At the r²SCAN, quasi-harmonic to first order, at constant pressure, with the electrons' part, if any level, Ca2In2O5 (Pnma) shows a C_p(300 K) from r2SCAN of 186.3 J/(mol K).

According to r²SCAN+rVV10, quasi-harmonic to first order, at constant pressure, with the electrons' part, if any, Be2ZnRb2Te4 (Ibam) has a C_p(300 K) from r2SCAN of 214.2 J/(mol K).

According to r²SCAN, quasi-harmonic to first order, at constant pressure, with the electrons' part, if any, chalcopyrite magnesium silicon arsenide (MgSiAs2) has a C_p(300 K) from r2SCAN of 88.8 J/(mol K).

At the r²SCAN, quasi-harmonic to first order, at constant pressure, with the electrons' part, if any level, Ni3CoSi8 (Pm-3m) shows a C_p(300 K) from r2SCAN of 256 J/(mol K).

At the r²SCAN, quasi-harmonic to first order, at constant pressure, with the electrons' part, if any level, CoTiB (Cmcm) shows a C_p(300 K) from r2SCAN of 58.2 J/(mol K).

According to r²SCAN, quasi-harmonic to first order, at constant pressure, with the electrons' part, if any, HfZr4N4 (I4/m) has a C_p(300 K) from r2SCAN of 187.2 J/(mol K).

According to r²SCAN, quasi-harmonic to first order, at constant pressure, with the electrons' part, if any, La2MoO6 (P-3) has a C_p(300 K) from r2SCAN of 183.6 J/(mol K).

At the r²SCAN, quasi-harmonic to first order, at constant pressure, with the electrons' part, if any level, SrLa2W2ReN9 (P3c1) shows a C_p(300 K) from r2SCAN of 288 J/(mol K).

According to r²SCAN, quasi-harmonic to first order, at constant pressure, with the electrons' part, if any, 9R-BaMnO3 (R-3m) has a C_p(300 K) from r2SCAN of 99.5 J/(mol K).

At the r²SCAN+rVV10, quasi-harmonic to first order, at constant pressure, with the electrons' part, if any level, B6As (R-3m) shows a C_p(300 K) from r2SCAN of 86.8 J/(mol K).

At the r²SCAN, quasi-harmonic to first order, at constant pressure, with the electrons' part, if any level, alpha-NaAlO2 (R-3m) shows a C_p(300 K) from r2SCAN of 73.2 J/(mol K). Experimentally, NaAlO2 (Pna21) has a heat capacity of 73.504 J/(mol K) (298 K).

According to r²SCAN, quasi-harmonic to first order, at constant pressure, with the electrons' part, if any, Zr3Hf2N4 (P-3m1) has a C_p(300 K) from r2SCAN of 188.1 J/(mol K).

At the r²SCAN, quasi-harmonic to first order, at constant pressure, with the electrons' part, if any level, Lu2Cu2O5 (Pna21) shows a C_p(300 K) from r2SCAN of 182.7 J/(mol K).

At the r²SCAN, quasi-harmonic to first order, at constant pressure, with the electrons' part, if any level, Nd3S4 (I4/mmm) shows a C_p(300 K) from r2SCAN of 166.6 J/(mol K).

At the r²SCAN, quasi-harmonic to first order, at constant pressure, with the electrons' part, if any level, CaRb6F8 (Fm-3m) shows a C_p(300 K) from r2SCAN of 366 J/(mol K).

At the r²SCAN, quasi-harmonic to first order, at constant pressure, with the electrons' part, if any level, rock-salt NbC (Fm-3m) shows a C_p(300 K) from r2SCAN of 38.4 J/(mol K). Experiment gives it a heat capacity of 36.9 J/(mol K) (300 K).